{"formula": "Tl2SbCl6", "sg": "Fm-3m", "xc": "r²SCAN+rVV10", "formation energy relative to the convex hull [meV atom⁻¹]": 13, "E_coh [eV per atom]": 2.83, "density of states at the Fermi level [per eV per atom]": 0.40, "unrenormalised electronic heat capacity coefficient [mJ/(mol K²)]": 8.55, "density [g cm⁻³]": 5.06, "SOC-corrected formation energy [eV per atom]": -1.076}
{"formula": "Pd4Te", "sg": "P-421c", "xc": "r2SCAN meta-GGA", "formation energy relative to the convex hull [meV atom⁻¹]": 40, "E_coh [eV per atom]": 3.93, "density of states at the Fermi level [per eV per atom]": 0.40, "unrenormalised electronic heat capacity coefficient [mJ/(mol K²)]": 4.75, "density [g cm⁻³]": 10.7, "SOC-corrected formation energy [eV per atom]": -0.184, "measured": "Pd4Te (primitive cubic): density = 11.4 g/cm³ (pycnometry)"}
{"formula": "V2Se3", "sg": "P-1", "xc": "r2SCAN meta-GGA", "formation energy relative to the convex hull [meV atom⁻¹]": 22, "E_coh [eV per atom]": 4.37, "density of states at the Fermi level [per eV per atom]": 0.25, "unrenormalised electronic heat capacity coefficient [mJ/(mol K²)]": 2.95, "density [g cm⁻³]": 5.52}
{"formula": "NdCo₃Ga₂", "sg": "P6/mmm, no. 191", "xc": "r2SCAN meta-GGA", "formation energy relative to the convex hull [meV atom⁻¹]": 145, "density of states at the Fermi level [per eV per atom]": 0.62, "unrenormalised electronic heat capacity coefficient [mJ/(mol K²)]": 8.82, "density [g cm⁻³]": 8.31, "net magnetic moment excluding 4f moments [μB per formula unit]": 0.00}
{"formula": "Sc₆Ni₂Pd", "sg": "Immm, no. 71", "xc": "r2SCAN meta-GGA", "formation energy relative to the convex hull [meV atom⁻¹]": 21, "E_coh [eV per atom]": 4.60, "density of states at the Fermi level [per eV per atom]": 0.88, "unrenormalised electronic heat capacity coefficient [mJ/(mol K²)]": 18.72, "density [g cm⁻³]": 4.73}
{"formula": "TiNi₁₀B₃", "sg": "Fm-3m, no. 225", "xc": "r2SCAN meta-GGA", "formation energy relative to the convex hull [meV atom⁻¹]": 40, "E_coh [eV per atom]": 5.31, "density of states at the Fermi level [per eV per atom]": 0.48, "unrenormalised electronic heat capacity coefficient [mJ/(mol K²)]": 15.8, "density [g cm⁻³]": 7.98}
{"formula": "Ba₃Ir₄Sn₁₆", "sg": "I4/mmm, no. 139", "xc": "r2SCAN meta-GGA", "formation energy relative to the convex hull [meV atom⁻¹]": 45, "E_coh [eV per atom]": 4.16, "density of states at the Fermi level [per eV per atom]": 0.51, "unrenormalised electronic heat capacity coefficient [mJ/(mol K²)]": 27.6, "density [g cm⁻³]": 8.12, "SOC-corrected formation energy [eV per atom]": -0.378}
{"formula": "Ba4Ag2O", "sg": "P21/m", "xc": "r2SCAN meta-GGA", "formation energy relative to the convex hull [meV atom⁻¹]": 39, "E_coh [eV per atom]": 3.30, "density of states at the Fermi level [per eV per atom]": 0.50, "unrenormalised electronic heat capacity coefficient [mJ/(mol K²)]": 8.19, "density [g cm⁻³]": 4.66}
{"formula": "LaYRu", "sg": "P-62m", "xc": "r2SCAN meta-GGA", "formation energy relative to the convex hull [meV atom⁻¹]": 109, "E_coh [eV per atom]": 5.00, "density of states at the Fermi level [per eV per atom]": 0.71, "unrenormalised electronic heat capacity coefficient [mJ/(mol K²)]": 5.01, "density [g cm⁻³]": 7.13}
{"formula": "ScNiZnAl", "sg": "F-43m", "xc": "r2SCAN meta-GGA", "formation energy relative to the convex hull [meV atom⁻¹]": 63, "E_coh [eV per atom]": 3.94, "density of states at the Fermi level [per eV per atom]": 0.44, "unrenormalised electronic heat capacity coefficient [mJ/(mol K²)]": 4.20, "density [g cm⁻³]": 5.56}
{"formula": "La₂Rh₃InAs₄", "sg": "P-4m2, no. 115", "xc": "r2SCAN meta-GGA", "formation energy relative to the convex hull [meV atom⁻¹]": 135, "E_coh [eV per atom]": 4.73, "density of states at the Fermi level [per eV per atom]": 0.37, "unrenormalised electronic heat capacity coefficient [mJ/(mol K²)]": 8.8, "density [g cm⁻³]": 8.36}
{"formula": "Nb₂Ni₂In", "sg": "P4₂/mnm, no. 136", "xc": "r2SCAN meta-GGA", "formation energy relative to the convex hull [meV atom⁻¹]": 0.0, "E_coh [eV per atom]": 5.17, "density of states at the Fermi level [per eV per atom]": 0.58, "unrenormalised electronic heat capacity coefficient [mJ/(mol K²)]": 6.85, "density [g cm⁻³]": 9.08}
{"formula": "TaCrGe", "sg": "Pnma", "xc": "r2SCAN meta-GGA", "formation energy relative to the convex hull [meV atom⁻¹]": 0.0, "E_coh [eV per atom]": 5.35, "density of states at the Fermi level [per eV per atom]": 0.20, "unrenormalised electronic heat capacity coefficient [mJ/(mol K²)]": 1.41, "density [g cm⁻³]": 11.12, "SOC-corrected formation energy [eV per atom]": -0.246}
{"formula": "Sc₂MnIn", "sg": "P4/mmm, no. 123", "xc": "r2SCAN meta-GGA", "formation energy relative to the convex hull [meV atom⁻¹]": 35, "E_coh [eV per atom]": 3.75, "density of states at the Fermi level [per eV per atom]": 0.82, "unrenormalised electronic heat capacity coefficient [mJ/(mol K²)]": 7.68, "density [g cm⁻³]": 5.16}
{"formula": "Mg₃MnNi₈", "sg": "R3m, no. 160", "xc": "r2SCAN meta-GGA", "formation energy relative to the convex hull [meV atom⁻¹]": 24, "E_coh [eV per atom]": 3.96, "density of states at the Fermi level [per eV per atom]": 0.74, "unrenormalised electronic heat capacity coefficient [mJ/(mol K²)]": 21.0, "density [g cm⁻³]": 6.55}
{"formula": "Rh₃PdSn₂", "sg": "Pmc2₁, no. 26", "xc": "r2SCAN meta-GGA", "formation energy relative to the convex hull [meV atom⁻¹]": 0.0, "E_coh [eV per atom]": 4.91, "density of states at the Fermi level [per eV per atom]": 0.50, "unrenormalised electronic heat capacity coefficient [mJ/(mol K²)]": 7.02, "density [g cm⁻³]": 11.31, "SOC-corrected formation energy [eV per atom]": -0.414}